DFT results

## intermetallic LiPuIr (space group P4/nmm)
r²SCAN results
plasma frequency: 1.81 eV
vF,rms: 1.72 ×10⁵ m/s
product of resistivity and mean free path: 28.2 ×10⁻¹⁶ Ω m²
minimum plasma energy ħω_p: 1.71 eV
plasma frequency along the direction where it is highest: 2.00 eV
ρλ product along the best axis: 25.2 ×10⁻¹⁶ Ω m²

## americium molybdenum nitride AmMoN3 (space group C2/c)
r²SCAN results
plasma frequency: 0.76 eV
vF,rms: 0.97 ×10⁵ m/s
product of resistivity and mean free path: 90.1 ×10⁻¹⁶ Ω m²
minimum plasma energy ħω_p: 0.61 eV
plasma frequency along the direction where it is highest: 0.85 eV
ρλ product along the best axis: 74.1 ×10⁻¹⁶ Ω m²

## intermetallic LaRh2Ga (space group Pmmn)
r²SCAN results
plasma frequency: 3.97 eV
vF,rms: 5.73 ×10⁵ m/s
product of resistivity and mean free path: 18.7 ×10⁻¹⁶ Ω m²
minimum plasma energy ħω_p: 2.75 eV
plasma frequency along the direction where it is highest: 4.54 eV
ρλ product along the best axis: 14.5 ×10⁻¹⁶ Ω m²

## Hf2GeSi (space group P21/m)
r²SCAN results
plasma frequency: 2.69 eV
vF,rms: 5.27 ×10⁵ m/s
product of resistivity and mean free path: 37.2 ×10⁻¹⁶ Ω m²
minimum plasma energy ħω_p: 2.52 eV
plasma frequency along the direction where it is highest: 2.80 eV
ρλ product along the best axis: 34.1 ×10⁻¹⁶ Ω m²

## intermetallic VMnCoRu (space group F-43m)
r²SCAN results
plasma frequency: 2.48 eV
vF,rms: 3.53 ×10⁵ m/s
product of resistivity and mean free path: 30.8 ×10⁻¹⁶ Ω m²
spin polarisation of the current: 18 %

## intermetallic CuZn2Ga (space group Pmmn)
r²SCAN results
plasma frequency: 7.50 eV
vF,rms: 11.8 ×10⁵ m/s
product of resistivity and mean free path: 10.9 ×10⁻¹⁶ Ω m²
minimum plasma energy ħω_p: 6.66 eV
plasma frequency along the direction where it is highest: 8.01 eV
ρλ product along the best axis: 9.56 ×10⁻¹⁶ Ω m²

## calcium lanthanum yttrium sulfide Ca2LaYS4 (space group P2/m)
r²SCAN results
plasma frequency: 4.08 eV
vF,rms: 6.31 ×10⁵ m/s
product of resistivity and mean free path: 19.7 ×10⁻¹⁶ Ω m²
minimum plasma energy ħω_p: 3.41 eV
plasma frequency along the direction where it is highest: 4.47 eV
ρλ product along the best axis: 16.9 ×10⁻¹⁶ Ω m²

## intermetallic BaCa2Ga (space group Cmcm)
r²SCAN results
plasma frequency: 0.85 eV
vF,rms: 2.75 ×10⁵ m/s
product of resistivity and mean free path: 220 ×10⁻¹⁶ Ω m²
minimum plasma energy ħω_p: 0.81 eV
plasma frequency along the direction where it is highest: 0.87 eV
ρλ product along the best axis: 198 ×10⁻¹⁶ Ω m²

## yttrium ruthenium platinum germanide Y2RuPt3Ge4 (space group P-4m2)
r²SCAN results
plasma frequency: 4.04 eV
vF,rms: 5.78 ×10⁵ m/s
product of resistivity and mean free path: 17.8 ×10⁻¹⁶ Ω m²
minimum plasma energy ħω_p: 2.01 eV
plasma frequency along the direction where it is highest: 4.75 eV
ρλ product along the best axis: 13.0 ×10⁻¹⁶ Ω m²

## intermetallic LaMg2Cu2 (space group C2/m)
r²SCAN results
plasma frequency: 4.17 eV
vF,rms: 5.46 ×10⁵ m/s
product of resistivity and mean free path: 16.6 ×10⁻¹⁶ Ω m²
minimum plasma energy ħω_p: 3.44 eV
plasma frequency along the direction where it is highest: 4.92 eV
ρλ product along the best axis: 12.3 ×10⁻¹⁶ Ω m²

## La4Pd12Si (space group Im-3m)
r²SCAN results
plasma frequency: 3.41 eV
vF,rms: 5.70 ×10⁵ m/s
product of resistivity and mean free path: 26.4 ×10⁻¹⁶ Ω m²

## intermetallic Y2PdPt4Ga3 (space group P-4m2)
r²SCAN results
plasma frequency: 4.00 eV
vF,rms: 5.50 ×10⁵ m/s
product of resistivity and mean free path: 17.9 ×10⁻¹⁶ Ω m²
minimum plasma energy ħω_p: 3.16 eV
plasma frequency along the direction where it is highest: 4.35 eV
ρλ product along the best axis: 15.1 ×10⁻¹⁶ Ω m²

## Ti6NbPd5 (space group Immm)
r²SCAN results
plasma frequency: 2.58 eV
vF,rms: 2.00 ×10⁵ m/s
product of resistivity and mean free path: 16.6 ×10⁻¹⁶ Ω m²
minimum plasma energy ħω_p: 2.30 eV
plasma frequency along the direction where it is highest: 2.77 eV
ρλ product along the best axis: 15.0 ×10⁻¹⁶ Ω m²

## Y2Rh5B2Sb (space group P4/mbm)
r²SCAN results
plasma frequency: 3.59 eV
vF,rms: 5.09 ×10⁵ m/s
product of resistivity and mean free path: 22.0 ×10⁻¹⁶ Ω m²
minimum plasma energy ħω_p: 1.89 eV
plasma frequency along the direction where it is highest: 5.61 eV
ρλ product along the best axis: 9.76 ×10⁻¹⁶ Ω m²

## intermetallic Sc4IrZn3 (space group P4/mmm)
r²SCAN results
plasma frequency: 3.49 eV
vF,rms: 3.60 ×10⁵ m/s
product of resistivity and mean free path: 15.4 ×10⁻¹⁶ Ω m²
minimum plasma energy ħω_p: 3.44 eV
plasma frequency along the direction where it is highest: 3.52 eV
ρλ product along the best axis: 14.8 ×10⁻¹⁶ Ω m²

## intermetallic Hf2TiRu (space group P4/mmm)
r²SCAN results
plasma frequency: 3.54 eV
vF,rms: 2.93 ×10⁵ m/s
product of resistivity and mean free path: 13.1 ×10⁻¹⁶ Ω m²
minimum plasma energy ħω_p: 2.89 eV
plasma frequency along the direction where it is highest: 3.83 eV
ρλ product along the best axis: 11.1 ×10⁻¹⁶ Ω m²